Computed values

Task: estimate the r²SCAN result for MoSrN<sub>3</sub> in P1.
Answer: highest phonon frequency ω<sub>max</sub> 1004 cm⁻¹, maximum ω<sub>LO</sub>(Γ) 980 cm⁻¹, average phonon frequency ⟨ω⟩ 380 cm⁻¹, first-moment Debye temperature 729 K, width of the largest phonon bandgap 69 cm⁻¹ and zero-point vibrational energy 70.7 meV atom⁻¹